Computed values

hexagonal tantalum diboride by r2SCAN → resistivity from phonons at 300 K (in the basal plane) 11.59 μΩ cm, resistivity from phonons at 300 K (along c) 11.49 μΩ cm, electron-phonon coupling constant λ 1.104, electrons' mean free path at 300 K 5.640 nm; vs experiment: resistivity 33 μΩ cm (AlB2 type)
Be (space group P63/mmc), at 5 GPa by PBEsol (remark: doubtful) → resistivity from phonons at 300 K (in the basal plane) 2.796 μΩ cm; vs experiment: Be (α, hcp, P63/mmc) at ambient pressure: resistivity 3.13 μΩ cm (in the basal plane, 298 K)
LaIr₃B₂ (space group P6/mmm) by r2SCAN (remark: doubtful) → resistivity from phonons at 300 K (in the basal plane) 67.31 μΩ cm, electron-phonon coupling constant λ 1.016, electrons' mean free path at 300 K 5.337 nm